DFT results

Within GGA-PBEsol, RbCdIrCl6 (space group P312, No. 149) is found to have a unit cell volume of 263.3 Å³, a number of atoms in the cell of 9 and a volume per atom of 29.25 Å³.
CsNaAsH (space group P3m1, No. 156) was studied in r2SCAN+rVV10, where its volume of the conventional unit cell (4 atoms) equals 113.5 Å³ and its volume per atom equals 28.37 Å³.
Within EAM (force field), Au3Cu (space group Pm-3m, No. 221) is found to have a unit-cell volume of 61.21 Å³ and a number of formula units Z of 1.
Within LDA, Sn3SeTe2 (space group P-3m1) is found to have a volume of the unit cell of 176.3 Å³, a number of atoms in the cell of 6 and a volume per atom of 29.38 Å³.
beta-disodium disulfide was studied in AM05, where its volume of the unit cell equals 179.6 Å³ and its number of atoms in the cell equals 8.
Within r²SCAN, Sr2ZnGe2OS6 (space group P-421m) is found to have a unit cell volume (Z = 2) of 553.4 Å³ and a volume per atom of 23.06 Å³.
Within LDA, aluminum arsenide (space group Cmcm, No. 63) (remark: doubtful) is found to have a unit cell volume (8 atoms) of 141.7 Å³.
Within GGA-PBE, rubidium hexafluoroantimonate (space group Cmcm, No. 63) is found to have a unit-cell volume (32 atoms) of 982.4 Å³ and a volume per atom of 30.70 Å³.
Sc4Te3Se (space group Fm-3m, No. 225) was studied in r²SCAN, where its volume of the unit cell (64 atoms) equals 1567 Å³.
Within GGA-PBEsol, TaNbC2 (space group Pmm2, No. 25) is found to have a cell volume V of 45.39 Å³, a number of formula units Z of 1 and a volume per atom of 11.35 Å³.
Within r²SCAN, K3NaTh2O6 (space group C2/c) is found to have a unit cell volume of 853.4 Å³ and a number of atoms in the cell of 48.
Within rVV10, Ta4AlC3 MAX phase is found to have a unit-cell volume (Z = 2) of 209.1 Å³ and a volume per atom of 13.07 Å³.
cadmium selenide (space group Cmc21, No. 36) was studied in SevenNet-0+D3(BJ) (machine-learned potential), where its conventional cell volume (8 atoms) equals 230.4 Å³ and its volume per atom equals 28.79 Å³.
TaMoCo6 (space group P4/mmm) was studied in PET-OMat-S (machine-learned potential), where its unit cell volume (Z = 1) equals 94.04 Å³.
Hf4PtPd (space group P4/mmm, No. 123) was studied in LDA, where its conventional cell volume equals 109.8 Å³ and its number of atoms in the cell equals 6.
Within GGA-PBEsol, Fe9Mo3Co2 (space group Amm2, No. 38) is found to have a cell volume (Z = 2) of 329.4 Å³ and a volume per atom of 11.76 Å³.
InGa2AlO6 (space group C2/m) was studied in r²SCAN, where its unit cell volume equals 445.6 Å³ and its number of formula units Z equals 4.
Cs2PdI6 (space group I4/mmm, No. 139) was studied in r2SCAN+rVV10, where its cell volume V (Z = 2) equals 724.3 Å³ and its volume per atom equals 40.24 Å³.
H2TaNbO6 (space group R-3) was studied in r²SCAN, where its unit cell volume (hexagonal axes) equals 267.7 Å³ and its number of formula units Z equals 3.
Within PET-MAD-S 1.6 (machine-learned potential), Sn5Ge4Si7 (space group Pm, No. 6) is found to have a volume of the conventional unit cell of 401.8 Å³, a number of atoms in the cell of 16 and a volume per atom of 25.12 Å³.
Within GGA-PBEsol, Ca2CdO3 (space group Immm, No. 71) is found to have a volume of the conventional unit cell of 159.2 Å³ and a number of atoms in the cell of 12.
C15H30InN3O3S3 (space group P-1, No. 2) was studied in HSE06+D3 (remark: doubtful: the cell isn't fully relaxed), where its unit cell volume equals 1097 Å³ and its number of formula units Z equals 2.
Within r2SCAN+rVV10, tetragonal TiRh is found to have a unit cell volume (2 atoms) of 29.22 Å³.
quadruple perovskite CaCu3Fe4O12 (space group Im-3, No. 204) was studied in r2SCAN+U, where its cell volume equals 396.0 Å³, its number of atoms in the cell equals 40 and its volume per atom equals 9.900 Å³.
Within MACE-MPA-0+D3(BJ) (machine-learned potential), MgCd4Te5 (space group R3m, No. 160) is found to have a unit cell volume (hexagonal axes) of 1041 Å³ and a number of formula units Z of 3.
Within PET-OMAD-S (machine-learned potential), CV2 (space group P-3m1, No. 164) is found to have a unit cell volume (3 atoms) of 31.68 Å³.
Within GGA-PBEsol, ScHfCoZn (space group P4mm, No. 99) is found to have a unit cell volume (4 atoms) of 65.40 Å³ and a volume per atom of 16.35 Å³.
Within r²SCAN, ScCoPtAg (space group Pmmm, No. 47) is found to have a cell volume of 62.37 Å³ and a number of formula units Z of 1.
MnGa2 (space group P-1) was studied in r²SCAN, where its unit cell volume equals 91.08 Å³, its number of formula units Z equals 2 and its volume per atom equals 15.18 Å³.
Within rVV10, Sn3BrI5 (space group P3m1, No. 156) is found to have a volume of the unit cell of 363.4 Å³, a number of atoms in the cell of 9 and a volume per atom of 40.38 Å³.
Within r2SCAN+rVV10, Ag2InSbO6 (space group C2/c, No. 15) is found to have a volume of the unit cell (Z = 4) of 511.2 Å³.
In2Al2PAs3 (space group P-4m2, No. 115) was studied in BEEF-vdW, where its unit-cell volume equals 207.4 Å³ and its number of formula units Z equals 1.